Calculated properties

At the r²SCAN+U level, SrZnVF6 (P312) shows an electron effective mass in the ab plane of 0.56 mₑ and a me*[001] of 0.58 mₑ. At the r2SCAN meta-GGA level, tetragonal LiErO₂ (No. 141) shows an electron effective mass in the ab plane of 0.55 mₑ and a me*[001] of 0.36 mₑ. According to r²SCAN+rVV10, monoclinic C₁₂H₁₀CdCl₂N₂O₆ (No. 14) has an electron effective mass along [100] of 3.8 mₑ, a b-axis electron effective mass of 4.3 mₑ and an effective electron mass along c* of 28 mₑ. At the r²SCAN+U level, orthorhombic Fe₂CrO₅ (No. 63) shows an electron effective mass along [100] of 9.1 mₑ, a me*[001] of 19 mₑ and a b-axis electron effective mass of 33 mₑ. At the r²SCAN+U level, triclinic SrVO₃ (No. 2) shows an electron effective mass in a direction tilted 13 degrees from the c axis of 8.4 mₑ, an electron effective mass at 13° from the normal to the ac plane of 28 mₑ and a me* at 5° from the (100) plane normal of 38 mₑ. At the r²SCAN+rVV10 level, monoclinic C₇H₅ClN₂O₃ (No. 14) shows a b-axis electron effective mass of 10 mₑ and an electron effective mass in a direction tilted 13 degrees from the c axis of 38 mₑ. At the r²SCAN+rVV10 level, C14H12Br2CoO6 (C2/c) shows a b-axis electron effective mass of 2.2 mₑ and an electron effective mass along a direction 2° from [100] of 4.9 mₑ. According to r2SCAN meta-GGA, monoclinic CsF₄ (No. 14) has a b-axis electron effective mass of 7.9 mₑ. According to r2SCAN meta-GGA, rhombohedral Na₄TlRh₃O₈ (No. 166) has an electron effective mass in the ab plane of 1.5 mₑ and a me*[001] of 1.2 mₑ. According to r²SCAN+rVV10, MgSe (P63/m) has an electron effective mass in the ab plane of 0.30 mₑ and a me*[001] of 0.26 mₑ. According to r2SCAN meta-GGA, tetragonal CsNa₂BN₂ (No. 139) has an electron effective mass in the ab plane of 0.37 mₑ and a me*[001] of 0.87 mₑ. According to r²SCAN+rVV10, monoclinic chloryl fluoride (ClO₂F) (No. 9) has a me*[001] of 2.1 mₑ and a b-axis electron effective mass of 15 mₑ. At the r2SCAN meta-GGA level, orthorhombic In₂GeS₄ (No. 62) shows a b-axis electron effective mass of 0.22 mₑ, an electron effective mass along [100] of 0.30 mₑ and a me*[001] of 0.46 mₑ. According to r2SCAN meta-GGA, trigonal LiBaIrF₆ (No. 149) has an electron effective mass in the ab plane of 12 mₑ and a me*[001] of 6.7 mₑ. According to r2SCAN meta-GGA, trigonal MgSnTeO₆ (No. 163) has an electron effective mass in the ab plane of 0.33 mₑ and a me*[001] of 0.40 mₑ. At the r²SCAN+rVV10 level, Gd2Ag2TeSe3 (Cm) shows an electron effective mass in a direction tilted 20 degrees from the c axis of 0.35 mₑ, a me* (2° from [101]) of 0.40 mₑ and a b-axis electron effective mass of 0.78 mₑ. At the r2SCAN meta-GGA level, monoclinic TlIn(CO₃)₂ (No. 15) shows a b-axis electron effective mass of 1.1 mₑ, an effective mass of electrons normal to the (100) plane of 1.6 mₑ and a me*[001] of 8.8 mₑ. According to r²SCAN+U, triclinic V₂O₃F₃ (No. 1) has a me* (3° from [11̄0]) of 5.0 mₑ, a me* (8° from [111̄]) of 9.1 mₑ and a me* (27° from [110]) of 31 mₑ. At the r²SCAN+rVV10 level, triclinic C₉H₁₈N₂O₂ (No. 2) shows a me* (17° from [110]) of 1.4 mₑ and a me* (14° from [11̄0]) of 3.1 mₑ. According to r²SCAN+rVV10, C8H20F6N4O6PRh2 (P-1) has a me* (3° from [110]) of 12 mₑ. According to r²SCAN+rVV10, monoclinic C₁₆H₁₆N₂O₂Pd (No. 14) has a b-axis electron effective mass of 3.5 mₑ, a me* (8° from [101̄]) of 4.9 mₑ and a me* (10° from [101]) of 11 mₑ. At the r²SCAN+rVV10 level, C4H7LiO6 (P21/c) shows a b-axis electron effective mass of 4.0 mₑ and an electron effective mass along [100] of 7.5 mₑ. At the r²SCAN+U level, orthorhombic CaTi₂O(PO₄)₂ (No. 62) shows a b-axis electron effective mass of 28 mₑ. At the r²SCAN+rVV10 level, trigonal Ba₃PoSe₂ (No. 164) shows an electron effective mass in the ab plane of 0.40 mₑ and a me*[001] of 0.42 mₑ. According to r²SCAN+rVV10, monoclinic K₃YU₂Te₆ (No. 12) has an electron effective mass along [100] of 0.35 mₑ, a b-axis electron effective mass of 0.35 mₑ and an effective electron mass along c* of 0.70 mₑ.